formula & space group & method & remark & result \\
\hline
Mg2TeS & P41212 & PBE & - & unit cell volume 469.3 Å³; number of formula units Z 4 \\
TiTa3V8 & P3m1 & r2SCAN & - & unit cell volume 178.1 Å³; number of atoms in the cell 12; volume per atom 14.84 Å³ \\
cubic CaHfF6 & - & SCAN+rVV10 & - & unit cell volume (32 atoms) 604.9 Å³; volume per atom 18.90 Å³ \\
barium metatitanate (BaTiO3) & P63/mmc & PET-OMat-S (machine-learned potential) & - & cell volume 151.9 Å³; number of atoms in the cell 10 \\
alpha-elemental tin & - & PBEsol & - & cell volume 278.2 Å³; number of atoms in the cell 8 \\
diiron trioxide (Fe2O3) & P1 & r²SCAN+U & - & volume of the conventional unit cell (Z = 4) 220.2 Å³ \\
MnZn & Pm-3m & PBE & not the ground state & cell volume (2 atoms) 26.64 Å³; volume per atom 13.32 Å³ \\
AgZnInSe3 & P1 & PET-MAD-S 1.6 (machine-learned potential) & - & unit cell volume 156.6 Å³; number of formula units Z 1 \\
MgZnSiGeO6 & R3 & rigid-ion Morse (force field) & - & volume of the conventional unit cell (hexagonal axes) 284.8 Å³; number of formula units Z 3; volume per atom 9.494 Å³ \\
IrTeCl & P63/mmc & r²SCAN+rVV10 & - & unit cell volume (Z = 4) 301.3 Å³; volume per atom 25.11 Å³ \\
WTiC2 & P-4m2 & MACE-MPA-0 (machine-learned potential) & - & conventional cell volume (Z = 1) 50.81 Å³ \\
TiGeSi & Cmcm & r2SCAN & - & cell volume 181.7 Å³; number of atoms in the cell 12 \\
Zr3MoIn2C2 & P3m1 & HSE06 & - & volume of the unit cell 137.3 Å³; number of atoms in the cell 8; volume per atom 17.17 Å³ \\
PtCoSi & F-43m & r2SCAN & - & unit-cell volume (12 atoms) 163.2 Å³ \\
spinel ZnGa2O4 & Fd-3m & optB86b-vdW & - & unit cell volume 591.4 Å³; number of formula units Z 8 \\
Cr4MoCAs4 & P3m1 & PBEsol & - & unit cell volume 128.5 Å³; number of formula units Z 1 \\
potassium metatantalate (KTaO3) & Pm-3m & PBEsol & - & unit cell volume 63.53 Å³; number of formula units Z 1 \\
CBrN & Pmmn & r²SCAN+D3(BJ) & - & unit cell volume 131.0 Å³; number of formula units Z 2 \\
ScPd5Sb & P4/mmm & PBEsol+SOC & - & unit cell volume (Z = 1) 117.2 Å³ \\
NaVO2 & Pnma & r²SCAN+U & - & unit-cell volume 198.1 Å³; number of atoms in the cell 16 \\
ordered Sn2Se1.5S1.5 & P2/m & LDA & - & unit cell volume 231.7 Å³; number of atoms in the cell 10 \\
LaPdGa & Pnma & r2SCAN & - & unit-cell volume (12 atoms) 260.8 Å³ \\
Ti2PtIn & P4/mmm & r2SCAN & - & unit cell volume 68.44 Å³; number of atoms in the cell 4 \\
B4SbP3 & P-43m & GFN1-xTB (tight binding) & - & unit cell volume 104.5 Å³; number of atoms in the cell 8 \\
NbVN2 & Imm2 & r2SCAN & - & volume of the unit cell (Z = 2) 78.03 Å³; volume per atom 9.754 Å³ \\
PtTa11N12 & R32 & r2SCAN & - & unit cell volume (hexagonal axes) 781.9 Å³; number of atoms in the cell 72; volume per atom 10.86 Å³ \\
Sr3GaSb3 & Cmce & r²SCAN+rVV10 & - & unit cell volume 1892 Å³; number of formula units Z 8; volume per atom 33.79 Å³ \\
TaW & Pm-3m & MACE-MPA-0 (machine-learned potential) & - & unit-cell volume 34.17 Å³; number of formula units Z 1; volume per atom 17.09 Å³ \\
Ca2HgI4 & R-3m & optB86b-vdW & - & cell volume V (hexagonal axes) 850.4 Å³; number of atoms in the cell 21 \\
NbW3 & Immm & r2SCAN & - & cell volume (8 atoms) 130.7 Å³; volume per atom 16.34 Å³ \\
Nb3WCN2 & Imm2 & r2SCAN & - & cell volume 165.2 Å³; number of formula units Z 2 \\
Zr3S5Se & R3 & r²SCAN+D3(BJ) & - & unit cell volume (hexagonal axes) 628.0 Å³; number of formula units Z 3 \\